Computed values

crystal & symmetry & method & result \\
\hline
Zr2AlN & P6_3/mmc, no. 194 & r2SCAN meta-GGA & unit cell volume (8 atoms) 131.1 Å³ \\
B2NP & Cmm2, no. 35 & r2SCAN+D3(BJ) & unit cell volume (Z = 2) 102.9 Å³; volume per atom 12.86 Å³ \\
ZrRuN2 & R-3m, no. 166 & SevenNet-l3i5 (machine-learned potential) & volume of the conventional unit cell (hexagonal axes, 12 atoms) 135.2 Å³ \\
GdCo2Si2 & I4/mmm, no. 139 & DFT (PBE) & unit cell volume (10 atoms) 148.8 Å³ \\
Ba2SrMgSe4 & P2/m, no. 10 & r2SCAN meta-GGA & cell volume V (8 atoms) 247.8 Å³ \\
CuHfNS & R-3m, no. 166 & PET-OMat-S (machine-learned potential) & volume of the conventional unit cell (hexagonal axes, Z = 6) 339.1 Å³; volume per atom 14.13 Å³ \\
Gd2Rh9B6 & P6/mmm & PBE+U & conventional cell volume (Z = 1) 233.9 Å³; volume per atom 13.76 Å³ \\
rock salt ScBi & - & DFT (PBE) & unit-cell volume (8 atoms) 218.7 Å³ \\